Simulation summary

| Crystal | Symmetry | Method | Remark | Result |
|---|---|---|---|---|
| Y₂Cu₃O₆ | No. 12 | r2SCAN+U | - | total spin moment 0.00 μB/formula unit |
| Cu₄NiGe₂S₇ | No. 5 | r²SCAN | - | magnetic moment per formula unit 0.00 μB |
| TaWSi₄ | No. 123 | r²SCAN | - | net moment per formula unit 0.00 μB |
| La₆RuSe₅ | No. 12 | r2SCAN+rVV10 | - | magnetic moment 1.3 μB per formula unit |
| SrGe(PO₄)₂ | No. 15 | r²SCAN | - | total magnetic moment 0.00 μB per formula unit |
| Nb7Ir22Zn7 | Pmmm | r²SCAN | - | net magnetic moment 0.00 μB per formula unit |
| Pb₂Bi₂Cu₂O₄TeSe | No. 51 | r2SCAN+rVV10 | - | magnetic moment per formula unit 0.00 μB |
| ScVCoB₆ | No. 51 | r²SCAN | - | net magnetic moment 0.00 μB per formula unit |
| CsLuO₂ | No. 122 | r²SCAN | - | total spin moment 0.00 μB/formula unit |
| FeNi₅ | No. 123 | BLYP+SOC | another spin order may be lower | magnetic moment per formula unit 5.50 μB |
| Rb2AgBiCl6 | Fm-3m | optB86b-vdW | - | net magnetic moment per formula unit 0.00 μB |
| V₆Ni₁₆Si₇ G-phase | - | PBEsol | the magnetic order is undecided | net moment per formula unit 0.00 μB |
| Na₃Cu₂FeO₆ | No. 12 | r2SCAN+U | - | total spin moment per formula unit 0.00 μB |
| Y₄BiIn₃(AsO₄)₈ | No. 121 | B3LYP | - | total spin moment 0.00 μB/formula unit |
| Mg₅OsTe₃₆O₇₈ | No. 143 | r²SCAN | - | magnetic moment per formula unit 0.00 μB |
| Mn₂PdFe₉ | No. 123 | PBEsol | another spin order may be lower | total magnetic moment 22.12 μB/formula unit |
| CaYFe₂O₅ | No. 123 | r²SCAN | another spin order may be lower | magnetic moment 8.44 μB/formula unit |
| geikielite (MgTiO3) | R-3 | r2SCANh | - | total magnetic moment per formula unit 0.00 μB |
| Bi₁₅Mg₃₂SbO₇₂ | No. 143 | r²SCAN | - | magnetic moment 0.00 μB per formula unit |
| Ge5Te6 | R-3m | r²SCAN | - | magnetic moment 0.00 μB/formula unit |
| EuNb4O6 | P4/mmm | r²SCAN | the magnetic order is undecided | net moment 6.85 μB/formula unit |
| BaSbBr | No. 62 | vdW-DF3-opt2 | - | total spin moment 0.00 μB per formula unit |
| Mg₃P₁₆Te₃ | No. 31 | r2SCAN+rVV10 | - | magnetic moment 0.00 μB per formula unit |
| Mn2Te | Cmcm | rVV10 | not the ground state; doubtful: a reported test of magnetic order or of stability may not show what is said of it | total magnetic moment per formula unit 0.80 μB |